{"compound": "cesium mercury bromide (CsHg5Br11)", "space_group": "C2/m", "method": "r2SCAN+rVV10", "nearest neighbours (Hg–Br) [Å]": 2.46, "nearest neighbours (Cs–Br) [Å]": 3.46}
{"compound": "LiCaAlF6 (LiCAF)", "method": "r2SCAN", "electron Frohlich coupling": 4.01, "electron polaron binding [meV]": 262, "electron polaron mass [m_e]": 1.5, "mean longitudinal polar phonon [meV]": 62}